compound	symmetry	functional	result
monoclinic SnRu2Se4	No. 4	r2SCAN+rVV10	cell volume V (Z = 10) 1345 Å³; volume per atom 19.21 Å³
orthorhombic BaCaZnTe3	No. 63	DFT-PBEsol	unit cell volume 764.4 Å³; number of atoms in the cell 24
orthorhombic Cs2CaThO4	No. 58	DFT-r2SCAN	unit cell volume 317.6 Å³; number of atoms in the cell 16
cubic La21Co8Sn7C12	No. 225	DFT-r2SCAN	conventional cell volume 4460 Å³; number of atoms in the cell 192; volume per atom 23.23 Å³
zinc-blende aluminum monophosphide	-	r2SCAN+D3(BJ)	unit cell volume (8 atoms) 162.7 Å³
tetragonal CoNi2Ge	No. 123	PET-OMat-S (machine-learned potential)	cell volume V (Z = 1) 45.23 Å³
tetragonal SrNbNO2	No. 99	DFT-PBEsol	volume of the unit cell 67.78 Å³; number of atoms in the cell 5
orthorhombic PdNiGe2	No. 26	DFT-r2SCAN	cell volume 117.7 Å³; number of atoms in the cell 8
KBiS2	R-3m	PET-OMat-S (machine-learned potential)	cell volume (hexagonal axes, 12 atoms) 334.1 Å³; volume per atom 27.84 Å³
trigonal Au2SnBi	No. 156	DFT-r2SCAN	volume of the conventional unit cell (Z = 4) 391.6 Å³; volume per atom 24.48 Å³
C14 zirconium dialuminide	-	vdW-DF-cx	unit cell volume (Z = 4) 209.7 Å³; volume per atom 17.47 Å³
chalcopyrite cadmium silicon diarsenide	No. 122	PBE+D3	unit cell volume 379.8 Å³; number of atoms in the cell 16